r2SCAN with spin–orbit coupling run on AgBiSnS3 (P21/m) (remark: The undoped crystal's own electrons and holes change the coefficient by 10 μV/K or more up to 10¹⁸ per cm³ at 900 K, and the second set's often at heavier doping and lower temperature too. Those values hang on the gap, and on giving electrons and holes the same relaxation time. r2SCAN usually makes a gap too narrow. HSE06 gives these bands a gap of 1.23 eV) finished: Seebeck coefficient α (undoped, direction of maximum σ, T = 600 K) = 193 μV K⁻¹, Seebeck coefficient α (undoped, direction of maximum σ, T = 900 K) = 73 μV K⁻¹, zero-doping Seebeck coefficient at 600 K in the second most conductive principal direction = -334 μV K⁻¹, zero-doping Seebeck coefficient at 900 K in the second most conductive principal direction = -252 μV K⁻¹, thermoelectric power of the undoped crystal along its least conducting principal axis at 900 K = -123 μV K⁻¹
DFT (PBEsol) run on NaAgF2 (R-3m) finished: V/N = 15.1 Å³/atom
DFT (r2SCAN) run on AgSnTeO6 (C2/c), at 600 K finished: median free path of the heat carriers = 18 nm, v_median of heat-carrying phonons = 2.5 km s⁻¹, median relaxation time τ of the heat carriers = 7.5 ps
r2SCAN+rVV10 run on orthorhombic bismuth metasilicate (Cmc2₁) finished: magnetization M = 0.00 μ_B/atom